Computed values

Pt2AuB2 (I4/mmm) was studied in r2SCAN, where its volume-normalized absorption cross section of a small nanosphere in water (400–700 nm) equals 10 μm²/μm³ and its volume-normalized absorption cross section of a small nanosphere in water (700–1350 nm) equals 8.2 μm²/μm³.
La3NiSn3Ge2 (P-62m) was studied in r2SCAN, where its volume-normalized absorption cross section of a small nanosphere in water (400–700 nm) equals 13 μm²/μm³ and its volume-normalized absorption cross section of a small nanosphere in water (700–1350 nm) equals 5.5 μm²/μm³.
AgSeS (P2/m) was studied in r2SCAN, where its volume-normalized absorption cross section of a small nanosphere in water (400–700 nm) equals 26 μm²/μm³ and its volume-normalized absorption cross section of a small nanosphere in water (700–1350 nm) equals 21 μm²/μm³.
Within r2SCAN, MgHfZr6 (P4/mmm) is found to have a volume-normalized absorption cross section of a small nanosphere in water (400–700 nm) of 16 μm²/μm³ and a volume-normalized absorption cross section of a small nanosphere in water (700–1350 nm) of 4.0 μm²/μm³.
Sc2ZrPd5 (Pbam) was studied in r2SCAN, where its volume-normalized absorption cross section of a small nanosphere in water (400–700 nm) equals 16 μm²/μm³ and its volume-normalized absorption cross section of a small nanosphere in water (700–1350 nm) equals 6.2 μm²/μm³.
Sc6PSe2S3 (C2/m) was studied in r2SCAN, where its volume-normalized absorption cross section of a small nanosphere in water (400–700 nm) equals 30 μm²/μm³ and its volume-normalized absorption cross section of a small nanosphere in water (700–1350 nm) equals 12 μm²/μm³.
Within r2SCAN, RhCu3Al4 (P4/mmm) is found to have a volume-normalized absorption cross section of a small nanosphere in water (400–700 nm) of 13 μm²/μm³ and a volume-normalized absorption cross section of a small nanosphere in water (700–1350 nm) of 3.4 μm²/μm³.
Ta6Rh5Ir (Immm) was studied in r2SCAN, where its volume-normalized absorption cross section of a small nanosphere in water (400–700 nm) equals 10 μm²/μm³ and its volume-normalized absorption cross section of a small nanosphere in water (700–1350 nm) equals 6.7 μm²/μm³.
ScAgIn (P-62m) was studied in r2SCAN, where its volume-normalized absorption cross section of a small nanosphere in water (400–700 nm) equals 15 μm²/μm³ and its volume-normalized absorption cross section of a small nanosphere in water (700–1350 nm) equals 4.7 μm²/μm³.
Within r2SCAN, Hf2Zn2In (Cmmm) is found to have a volume-normalized absorption cross section of a small nanosphere in water (400–700 nm) of 14 μm²/μm³ and a volume-normalized absorption cross section of a small nanosphere in water (700–1350 nm) of 4.8 μm²/μm³.
Within r2SCAN, ZrMoN2 (Pnma) is found to have a volume-normalized absorption cross section of a small nanosphere in water (400–700 nm) of 8.9 μm²/μm³ and a volume-normalized absorption cross section of a small nanosphere in water (700–1350 nm) of 6.1 μm²/μm³.
Mg5GaSn6 (Cmmm) was studied in r2SCAN, where its volume-normalized absorption cross section of a small nanosphere in water (400–700 nm) equals 7.3 μm²/μm³ and its volume-normalized absorption cross section of a small nanosphere in water (700–1350 nm) equals 2.2 μm²/μm³.